First-principles data

DFT (r2SCAN) predicts that Bi2 Cs1 Rh2 (space group I4/mmm, tetragonal) has a root-mean-square Fermi velocity of 5.69 10⁵ m/s and a ratio of the middle to the lowest plasma frequency of 1.8. DFT (r2SCAN) predicts that Chevrel phase LiMo₆Se₈ (space group R-3, rhombohedral) has a root-mean-square Fermi velocity of 1.50 10⁵ m/s and a ratio of the highest to the lowest plasma frequency of 1.19.